First-principles data

Compound, Space group, Theory, Result
Sr6Bi3I2Br, C2/m, PET-OMat-S (machine-learned potential), cell volume (24 atoms) 989.0 Å³
YNiAl, #189, r2SCAN+D3, unit cell volume 159.8 Å³; number of formula units Z 3; volume per atom 17.75 Å³
Bi2Sb4Se9, P-1, PET-OMat-S+D3(BJ) (machine-learned potential), unit cell volume (Z = 1) 406.3 Å³
RbAgMgSe₂, #67, r2SCAN+rVV10, conventional cell volume (Z = 4) 558.6 Å³; volume per atom 27.93 Å³
TlGa₂AlAs₄, #121, PBEsol, cell volume (Z = 2) 389.7 Å³
AgGa15Ge4Sb8Te4, Cm, r2SCAN+rVV10, unit cell volume (64 atoms) 1751 Å³
LuPtIn, P-62m, PBE, unit cell volume (9 atoms) 191.4 Å³
CrRu, Pm-3m, PBEsol, volume of the conventional unit cell (2 atoms) 25.47 Å³
CaY₆TcSi₈O₂₈, #1, r2SCAN, unit cell volume 554.4 Å³; number of formula units Z 1
Ta2AsP, Imm2, MACE-MPA-0 (machine-learned potential), cell volume V 132.0 Å³; number of formula units Z 2
TlIn₃Cl₄, #221, PBE, volume of the conventional unit cell 272.6 Å³; number of atoms in the cell 8; volume per atom 34.07 Å³
CsMg₄Bi₃, #123, HSE03, unit cell volume (Z = 1) 272.6 Å³